K2ReOF4 (space group P4/mmm) / r2SCAN meta-GGA / calculated VBM–CBM gap 1.61 eV
SnSi3 (space group Fmm2), +0.5% biaxial strain in the (001) plane / DFT-LDA (remark: doubtful: the gap is so narrow that the bands may be crossed or inverted) / calculated VBM–CBM gap 0.08 eV
SnGeF4 (space group C2, monoclinic) / HSE06 hybrid DFT / calculated VBM–CBM gap 4.64 eV
potassium orthogermanate (space group I-42m, tetragonal) / r2SCAN meta-GGA / calculated VBM–CBM gap 2.76 eV